First-principles data

crystal & symmetry & case & method & result & experimental value \\
\hline
trigonal TiYSbO$_6$ & P312 & T = 300 K & DFT (r2SCAN) & phononic part of the thermal conductivity for heat flow along the crystallographic a axis 9.4 W m⁻¹ K⁻¹; phonon thermal conductivity along b 9.4 W m⁻¹ K⁻¹; κ$_{ph}$ ∥ c 7.4 W m⁻¹ K⁻¹ & - \\
Ag2Al2Te3Se & C2 & at 300 K & r2SCAN+rVV10 & lattice thermal conductivity κ$_L$ 1.1 W m⁻¹ K⁻¹; isotopically pure lattice thermal conductivity 1.1 W m⁻¹ K⁻¹; lattice thermal conductivity including grain-boundary scattering (100 nm grains) 0.75 W m⁻¹ K⁻¹; lattice contribution to the thermal diffusivity 0.80 mm²/s; C$_V$ 1.36 MJ/(m³ K); heat-capacity-weighted phonon–phonon linewidth in per cent of frequency 3.6 & - \\
rhombohedral IrLaSr$_2$O$_6$ & R$\bar{3}$ & T = 300 K & DFT (r2SCAN) & phononic part of the thermal conductivity for heat flow along the crystallographic a axis 2.0 W m⁻¹ K⁻¹; phonon thermal conductivity along b 2.0 W m⁻¹ K⁻¹; κ$_{ph}$ ∥ c 1.7 W m⁻¹ K⁻¹ & - \\
CrMoF6 & R-3 & at 600 K & r2SCAN+U & lattice thermal conductivity κ$_L$ 5.4 W m⁻¹ K⁻¹; isotopically pure lattice thermal conductivity 5.4 W m⁻¹ K⁻¹; lattice thermal conductivity including grain-boundary scattering (100 nm grains) 4.4 W m⁻¹ K⁻¹; lattice contribution to the thermal diffusivity 1.8 mm²/s; C$_V$ 3.04 MJ/(m³ K); heat-capacity-weighted phonon–phonon linewidth in per cent of frequency 4.0 & - \\
rhombohedral MoGd$_6$O$_{12}$ & R$\bar{3}$ & T = 300 K & DFT (r2SCAN) & phononic part of the thermal conductivity for heat flow along the crystallographic a axis 3.0 W m⁻¹ K⁻¹; phonon thermal conductivity along b 3.0 W m⁻¹ K⁻¹; κ$_{ph}$ ∥ c 3.8 W m⁻¹ K⁻¹ & - \\
orthorhombic Sc$_2$S$_3$ & Pnma & T = 600 K & DFT (r2SCAN) & lattice thermal conductivity κ$_L$ 1.4 W m⁻¹ K⁻¹; isotopically pure lattice thermal conductivity 1.4 W m⁻¹ K⁻¹; lattice thermal conductivity including grain-boundary scattering (100 nm grains) 1.3 W m⁻¹ K⁻¹; lattice contribution to the thermal diffusivity 0.71 mm²/s; C$_V$ 2.03 MJ/(m³ K); heat-capacity-weighted phonon–phonon linewidth in per cent of frequency 7.4 & - \\
tetragonal GaN & P4$_2$/mnm & T = 300 K & DFT (r2SCAN) & lattice thermal conductivity κ$_L$ 150 W m⁻¹ K⁻¹; isotopically pure lattice thermal conductivity 160 W m⁻¹ K⁻¹; lattice thermal conductivity including grain-boundary scattering (100 nm grains) 36 W m⁻¹ K⁻¹; lattice contribution to the thermal diffusivity 62 mm²/s; C$_V$ 2.47 MJ/(m³ K); heat-capacity-weighted phonon–phonon linewidth in per cent of frequency 0.55 & GaN (phase not stated): thermal conductivity = 2.1 W/(cm K) (298 K, high-quality single crystal) \\
Ba2ScAlS5 & Cmc21 & at 300 K & r2SCAN+rVV10 & lattice thermal conductivity κ$_L$ 2.7 W m⁻¹ K⁻¹; isotopically pure lattice thermal conductivity 2.7 W m⁻¹ K⁻¹; lattice thermal conductivity including grain-boundary scattering (100 nm grains) 1.9 W m⁻¹ K⁻¹; lattice contribution to the thermal diffusivity 1.8 mm²/s; C$_V$ 1.52 MJ/(m³ K); heat-capacity-weighted phonon–phonon linewidth in per cent of frequency 1.6 & - \\